Cd₄SSe₃ (No. 123)
functional: vdW-DF-C09
unit cell volume: 173.3 Å³
number of formula units Z: 1
volume per atom: 21.67 Å³

Hf₄PtZn (No. 123)
functional: SOGGA
cell volume V: 112.4 Å³
number of formula units Z: 1